Calculated properties

## In3Ge (#225)
DFT (PBEsol) results
cell volume (Z = 4): 378.4 Å³

## WPd2 (Immm)
DFT (PBEsol) results
cell volume: 87.58 Å³
number of atoms in the cell: 6
volume per atom: 14.60 Å³

## ordered Sc0.5Al0.5N (#166)
AM05 results
cell volume (hexagonal axes, 12 atoms): 117.0 Å³

## Cu2TaO4 (Cc)
r2SCAN+rVV10 results
cell volume: 1326 Å³
number of formula units Z: 16